- PbSiAs2 (R3m): PBE+D3(BJ) unit cell volume (hexagonal axes) 337.1 Å³, number of formula units Z 3
- V3W2O12 (Pbcn): r2SCAN+U unit cell volume (Z = 4) 1085 Å³
- PbHfO3 (R-3): r2SCAN meta-GGA unit cell volume (hexagonal axes) 522.6 Å³, number of formula units Z 6
- In2S3 (Pbam): r2SCAN+D3(BJ) unit cell volume (Z = 4) 479.0 Å³
- InAl3P2Sb2 (P3m1): DFT (PBEsol) unit cell volume (8 atoms) 206.9 Å³
- Mn2FeAs3 (Pm): DFT (PBE) unit cell volume 336.7 Å³, number of atoms in the cell 24
- Pd8AgBi2 (Immm): r2SCAN meta-GGA unit cell volume (Z = 2) 383.9 Å³
- CoPtCu2 (Pmmm): EAM (force field) unit cell volume 47.58 Å³, number of formula units Z 1
- RbLiSnO2 (C2/m): r2SCAN+rVV10 unit cell volume 365.6 Å³, number of formula units Z 4
- Ge3SnS3Se (R3m): DFT (PBEsol) unit cell volume (hexagonal axes) 504.2 Å³, number of formula units Z 3
- LaYLu2O6 (Pm): DFT (PBEsol) unit cell volume 136.3 Å³, number of formula units Z 1, volume per atom 13.63 Å³
- K2MgCdAs2 (P-4m2): PBEsol+D3(BJ) unit cell volume 150.0 Å³, number of formula units Z 1, volume per atom 25.00 Å³